First-principles data

| Crystal | Symmetry | Method | Smallest first-neighbour distance of niobium [Å] | Longest Nb–neighbour distance in the first coordination sphere [Å] |
|---|---|---|---|---|
| Hf$_{2}$NbS$_{8}$Sn | P2/m, no. 10 | r2SCAN+D3(BJ) | 2.477 | 2.495 |